Computed values

| crystal | space group | method | remark | result |
|---|---|---|---|---|
| PtPd3As8 | R-3 | PET-OMAD-S (machine-learned potential) | - | unit cell volume (hexagonal axes, Z = 3) 645.8 Å³ |
| AlWO4 | C2/m | PET-MAD-S 1.6 (machine-learned potential) | - | unit cell volume (24 atoms) 237.8 Å³ |
| Zn3MgSe4 | I-42m | r2SCAN | - | unit cell volume (16 atoms) 377.6 Å³ |
| AgAu2AsS4 | Pmn21 | r2SCAN | - | unit cell volume 372.2 Å³; number of atoms in the cell 16; volume per atom 23.27 Å³ |
| GaI3Cl6 | R-3 | rev-vdW-DF2 | - | unit cell volume (hexagonal axes) 902.4 Å³; number of formula units Z 3 |
| AgYF4 | Cm | r2SCAN | - | unit cell volume 461.5 Å³; number of formula units Z 6 |
| InPu2Ge | P4/mmm | BEEF-vdW | not the ground state | unit cell volume (Z = 1) 100.0 Å³; volume per atom 25.01 Å³ |
| Ir12Lu11Sr | Cmmm | r2SCAN | - | unit cell volume (Z = 2) 904.8 Å³ |
| SnGa2LiSb | R3m | r2SCAN+rVV10 | - | unit cell volume (hexagonal axes) 361.4 Å³; number of formula units Z 3; volume per atom 24.09 Å³ |
| Al3P2As | I-4m2 | PBEsol | - | unit cell volume 255.1 Å³; number of atoms in the cell 12; volume per atom 21.26 Å³ |
| TiZrPb2O6 | P4/mmm | MACE-MPA-0 (machine-learned potential) | - | unit cell volume 137.8 Å³; number of atoms in the cell 10 |
| Al2Ga4P3Sb2As | R3 | r2SCAN | - | unit cell volume (hexagonal axes) 842.1 Å³; number of atoms in the cell 36; volume per atom 23.39 Å³ |
| NbHf2C3 | P-3m1 | r2SCAN | - | unit cell volume (Z = 1) 72.18 Å³; volume per atom 12.03 Å³ |
| BiGe4Te5 | Immm | r2SCAN+rVV10 | - | unit cell volume (20 atoms) 550.8 Å³; volume per atom 27.54 Å³ |
| Hf4Te3SeH4I4 | R3m | rVV10 | - | unit cell volume (hexagonal axes) 1096 Å³; number of formula units Z 3; volume per atom 22.83 Å³ |
| MnBr2 | R-3m | r2SCAN+rVV10 | - | unit cell volume (hexagonal axes, 9 atoms) 238.7 Å³ |
| PbBaSO6 | F-43m | PBE | - | unit cell volume 569.7 Å³; number of formula units Z 4 |
| Ti4TaAg3 | P4/mmm | HSE06 | - | unit cell volume (8 atoms) 138.3 Å³; volume per atom 17.29 Å³ |
| MgC2 | I4/mmm | WC | - | unit cell volume 71.98 Å³; number of formula units Z 2 |
| TiF4 | P1 | r2SCAN+U+rVV10 | - | unit cell volume 476.7 Å³; number of formula units Z 7 |
| Ba2PbSe | Cmcm | r2SCAN+rVV10 | - | unit cell volume 621.1 Å³; number of atoms in the cell 16 |
| LaAl2B28 | P1 | r2SCAN | - | unit cell volume 506.5 Å³; number of formula units Z 2 |
| Bi2AuK2Cs3 | R-3m | PBEsol | - | unit cell volume (hexagonal axes, Z = 3) 998.4 Å³ |
| Ta7P4 | C2/m | r2SCAN | - | unit cell volume 683.3 Å³; number of atoms in the cell 44; volume per atom 15.53 Å³ |